chalcopyrite GaInP2 by an optimally tuned hybrid (PBE-based) => tuned short-range exact-exchange admixture 22.3 %, spread of the Wannier function used for tuning 3.78 Å²